First-principles data

hexagonal Nb₃Se₄(101̄0)/fcc Cu(100) stack, fit 4 / r2SCAN+rVV10 / work of separation (WoS): 1.61 J/m² / minimum atom–atom distance between film and substrate: 2.50 angstrom / Φ(Nb₃Se₄) − Φ(Cu): -1.05 eV
tetragonal TmOI(001)/C54 RuAl₂(111) stack, fit 2 / r2SCAN+rVV10 / work of separation (WoS): 0.275 J/m² / minimum atom–atom distance between film and substrate: 3.18 angstrom / interface dipole: -0.805 eV
rhombohedral GeTe(112̄0)/tetragonal AgInSe₂(110) stack / r2SCAN+rVV10 / work of separation (WoS): 0.69 J/m² / minimum atom–atom distance between film and substrate: 2.63 angstrom / interface dipole: -0.11 eV
Pt(001)–HfO₂(1̄11) (baddeleyite type) interface / r2SCAN+rVV10 (remark: this method failed a lab check: a work of adhesion's change between two substrates) / interfacial cleavage energy: 1.42 J/m² / min(W_sep, 2γ_metal): 1.42 J/m² / wetting angle θ: 116 °
Pb(111)–rock salt-structured BaO(001) interface / r2SCAN+rVV10 (remark: this method failed a lab check: a work of adhesion's change between two substrates) / interfacial cleavage energy: 0.56 J/m² / min(W_sep, 2γ_metal): 0.56 J/m² / wetting angle θ: 78 °
body-centered cubic Na(100)/cubic perovskite RbCaF₃(100) stack, fit 3 / r2SCAN+rVV10 (remark: this method failed a lab check: work of separation) / work of separation (WoS): 0.314 J/m²
orthorhombic Ni₂Si(101)/tetragonal GeO₂(100) stack / r2SCAN+rVV10 (remark: this method failed a lab check: work of separation) / work of separation (WoS): 1.49 J/m²
hexagonal YB₂(112̄0)/hexagonal Mg(0001) stack, fit 2 / r2SCAN+rVV10 / work of separation (WoS): 1.68 J/m² / minimum atom–atom distance between film and substrate: 2.37 angstrom / Φ(YB₂) − Φ(Mg): -0.800 eV
monoclinic Gd₃BiO₃(001)/hexagonal MoSe₂(0001) stack / r2SCAN+rVV10 / work of separation (WoS): 0.795 J/m² / minimum atom–atom distance between film and substrate: 2.97 angstrom
tetragonal ZnGeP₂(110)/tetragonal ZnSiAs₂(110) stack / r2SCAN+rVV10 / interfacial separation energy per unit area: 1.97 J/m² / d_min across the interface: 2.26 angstrom / interface dipole: 0.12 eV
orthorhombic BaB₂Se₆(001)/rutile-type CoF₂(100) stack / r2SCAN+rVV10 / work of separation (WoS): 0.459 J/m² / minimum atom–atom distance between film and substrate: 2.48 angstrom / interface dipole: -0.377 eV
cubic pyrochlore Ca₂Ta₂O₇(100)/orthorhombic ZnAs(100) stack / r2SCAN+rVV10 / work of separation (WoS): 0.869 J/m² / minimum atom–atom distance between film and substrate: 2.01 angstrom / interface dipole: -0.0373 eV